Computed values

NiAs-type molybdenum mononitride (space group P6_3/mmc) / DFT-r2SCAN / minimum molybdenum–nitrogen bond distance d_min: 2.17 Å
Mg4ZnO5 (space group C2/m) / DFT-r2SCAN / minimum magnesium–oxygen bond distance d_min: 2.09 Å / minimum zinc–oxygen bond distance d_min: 2.13 Å
La2PI2 (space group P-3m1) / r2SCAN+rVV10 / minimum lanthanum–phosphorus bond distance d_min: 2.97 Å / minimum lanthanum–iodine bond distance d_min: 3.28 Å
Y3Ru4Ge13 (space group Pm-3n) / DFT-r2SCAN / minimum ruthenium–germanium bond distance d_min: 2.47 Å / distance between nearest germanium atoms: 2.63 Å / minimum yttrium–ruthenium bond distance d_min: 3.18 Å
Pd4AgZn3 (space group Pmmm) / DFT-r2SCAN / minimum palladium–zinc bond distance d_min: 2.57 Å / minimum palladium–silver bond distance d_min: 2.68 Å
MnCr3(PO4)4 (space group Pm) / r2SCAN+U / minimum phosphorus–oxygen bond distance d_min: 1.51 Å / minimum manganese–oxygen bond distance d_min: 1.85 Å / minimum chromium–oxygen bond distance d_min: 1.91 Å
Tl2InCrBr6 (space group P21/c) / r2SCAN+U+rVV10 / minimum chromium–bromine bond distance d_min: 2.54 Å / minimum indium–bromine bond distance d_min: 3.04 Å / minimum thallium–bromine bond distance d_min: 3.29 Å
GeTeSe (space group P1) / r2SCAN+rVV10 / minimum germanium–selenium bond distance d_min: 2.36 Å / minimum germanium–tellurium bond distance d_min: 2.58 Å